{"formula": "Mg2V2C", "sg": "P-3m1", "xc": "LDA", "magnetic moment [μB per formula unit]": 0.00}
{"formula": "NaBeN (sodium beryllium nitride)", "sg": "No. 64", "xc": "r²SCAN", "magnetic moment per formula unit [μB]": 0.00}
{"formula": "Mg₆RuS₆O₂", "sg": "No. 139", "xc": "PBEsol+SOC", "remark": "another spin order may be lower", "total magnetic moment [μB per formula unit]": 1.99}
{"formula": "Cr₂TiTaN₄ (chromium titanium tantalum nitride)", "sg": "No. 8", "xc": "vdW-DF-cx", "total magnetic moment [μB/formula unit]": 0.02}
{"formula": "Ca₃Mn₂Fe₃O₁₂ (calcium manganese iron oxide)", "sg": "No. 1", "xc": "r²SCAN", "remark": "the magnetic order is undecided", "total magnetic moment per formula unit [μB]": 2.0}
{"formula": "Ag2ZnSnS4", "sg": "I-42m", "xc": "r2SCAN+rVV10", "total spin moment [μB/formula unit]": 0.00}
{"formula": "indium selenide bromide", "sg": "No. 160", "xc": "PBE", "total magnetic moment [μB/formula unit]": 0.00}
{"formula": "beta-NiMn", "xc": "PBEsol", "magnetic moment per formula unit [μB]": 0.00}
{"formula": "intermetallic Co₃InSn₂", "sg": "No. 99", "xc": "rev-vdW-DF2", "remark": "another spin order may be lower", "total magnetic moment [μB/formula unit]": 3.53}
{"formula": "Sc₂WB₆ (scandium tungsten boride)", "sg": "No. 166", "xc": "r²SCAN", "net magnetisation per formula unit [Bohr magnetons]": 0.00}
{"formula": "intermetallic Ru₂RhCo₄", "sg": "No. 8", "xc": "r²SCAN", "remark": "another spin order may be lower", "net magnetic moment [μB per formula unit]": 8.42}
{"formula": "W₂TeS₃", "sg": "No. 156", "xc": "r2SCAN+rVV10", "total magnetic moment [μB per formula unit]": 0.00}